At the DFT (r2SCAN) level, Fe12La2Si7 (space group P-6, No. 174) shows a unit-cell volume of 295.1 Å³ and a number of atoms in the cell of 21.
At the PET-OMat-S (machine-learned potential) level, Au2Ti (space group I4/mmm, No. 139) shows a unit-cell volume (Z = 2) of 102.8 Å³ and a volume per atom of 17.13 Å³.
At the PBE+U level, Co2F2O3Rb2 (space group Cm, No. 8) shows a unit-cell volume (Z = 4) of 682.9 Å³.
According to DFT (r2SCAN), half-Heusler AlGeLi has a unit-cell volume of 212.4 Å³, a number of formula units Z of 4 and a volume per atom of 17.70 Å³.
At the SCAN level, rock-salt InN (space group Fm-3m, No. 225) shows a unit-cell volume (Z = 4) of 100.3 Å³ and a volume per atom of 12.54 Å³.
At the DFT (r2SCAN) level, Ag9Ru15Sc10SiZr10 (space group I4, No. 79) shows a unit-cell volume (Z = 2) of 1569 Å³.
According to r2SCAN+rVV10, MoTcBr7 (space group P-1) has a unit-cell volume (Z = 4) of 1017 Å³.
At the r2SCAN+rVV10 level, SnCl3 (space group R-3c) shows a unit-cell volume (hexagonal axes, Z = 6) of 650.2 Å³ and a volume per atom of 27.09 Å³.
According to r2SCAN+rVV10, CaSn4Te5 (space group Imm2, No. 44) has a unit-cell volume (Z = 2) of 638.8 Å³ and a volume per atom of 31.94 Å³.
At the AM05 level, vacancy-ordered double perovskite Br6Cs2Te shows a unit-cell volume (36 atoms) of 1419 Å³.
At the r2SCAN+U level, AgPu4O12 (space group P-1) shows a unit-cell volume (17 atoms) of 278.0 Å³.
At the r2SCAN+rVV10 level, AsSiTe2Ti2 (space group P-4m2, No. 115) shows a unit-cell volume of 126.1 Å³ and a number of formula units Z of 1.
At the optB86b-vdW level, Ge2Se3 (space group R-3m, No. 166) shows a unit-cell volume (hexagonal axes, Z = 3) of 333.6 Å³.
At the PET-MAD-S 1.6 (machine-learned potential) level, O6Pb2SnTi (space group Fm-3m, No. 225) shows a unit-cell volume (Z = 4) of 514.4 Å³ and a volume per atom of 12.86 Å³.
At the PET-OMat-S (machine-learned potential) level, C3In3Y (space group P6_3/mmc, No. 194) shows a unit-cell volume of 233.0 Å³ and a number of formula units Z of 2.
According to DFT (PBEsol), CrTa4W (space group P4/mmm, No. 123) has a unit-cell volume of 97.29 Å³ and a number of atoms in the cell of 6.
According to OFR2, AgY4Zn (space group P4/mmm, No. 123) has a unit-cell volume of 156.5 Å³ and a number of formula units Z of 1.
At the DFT (r2SCAN) level, Ga4NiRu2Y (space group R-3m, No. 166) shows a unit-cell volume (hexagonal axes, Z = 3) of 380.4 Å³.
At the DFT (r2SCAN) level, AuGeSc (space group P6_3mc, No. 186) shows a unit-cell volume of 111.9 Å³ and a number of atoms in the cell of 6.
At the DFT (LDA) level, Re2ScTaV2 (space group Imm2, No. 44) shows a unit-cell volume of 185.2 Å³ and a number of formula units Z of 2.
According to DFT (PBEsol), CoAuSi2As2 (space group R3m) has a unit-cell volume (hexagonal axes) of 297.6 Å³, a number of atoms in the cell of 18 and a volume per atom of 16.53 Å³.
According to rev-vdW-DF2, AlB2Ga3N6 (space group Amm2, No. 38) has a unit-cell volume of 302.7 Å³ and a number of formula units Z of 2.
According to PET-OMat-S (machine-learned potential), AlInN2 (space group P4/mmm, No. 123) has a unit-cell volume of 44.08 Å³ and a number of formula units Z of 1.
At the MACE-MPA-0 (machine-learned potential) level, NNbZr (space group P3m1, No. 156) shows a unit-cell volume (Z = 1) of 44.30 Å³ and a volume per atom of 14.77 Å³.